DFT-r2SCAN run on La2ScRhO6 (#14) finished: B/G = 2.39, longitudinal wave speed cL = 6.43 km/s, transverse elastic wave velocity vt = 3.34 km/s, mean sound velocity vm = 3.73 km/s, Debye temperature = 475 K, minimum lattice contribution to the thermal conductivity = 1.3 W/(m·K)
DFT-HSE06 run on glassy Si40N40O20 (at.%), Si-site Ta, site-averaged (remark: this method missed its lab check in oxides; a learned potential made the glass) finished: vertical CTL (+1 → 0) vs. VBM = 3.33 eV, vertical transition level (+1 → 0), depth below the conduction band minimum = 1.35 eV, vertical CTL (0 → +1) vs. VBM = 1.52 eV, vertical transition level (0 → +1), depth below the conduction band minimum = 3.17 eV, vertical CTL (0 → -1) vs. VBM = 4.54 eV, vertical transition level (0 → -1), depth below the conduction band minimum = 0.15 eV
r2SCAN+rVV10 run on SnNbF6 (#64) finished: E_f = -3.00 eV per atom
r2SCAN+U run on La4MgMn3O12 (#2) (remark: has imaginary modes; may be too low, without LO-TO splitting) finished: largest phonon frequency in the Brillouin zone = 687 cm-1
DFT-r2SCAN run on TaNbMn4 (P-3m1) finished: intraband plasma frequency = 2.00 eV, Fermi velocity vF (rms) = 1.73 ×10⁵ m/s, ρ·λ = 23.5 ×10⁻¹⁶ Ω m², ωp,min = 1.83 eV, maximum plasma energy ħω_p = 2.29 eV, resistivity scaling figure of merit ρλ for the best axis = 18.0 ×10⁻¹⁶ Ω m²
PET-OMat-S (machine-learned potential) run on La2AsTe (#123) finished: lowest q = 0 optical phonon frequency ν_opt (minus sign if imaginary) = 60.83 cm-1
PBE+D3 run on monoclinic ZnAs2 finished: E_f = -0.08 eV per atom [observed: formation enthalpy -7.6 kcal/mol, or -0.11 eV/atom (298 K)]
DFT-r2SCAN run on AgZnVS3O (#1) finished: compression modulus = 28 GPa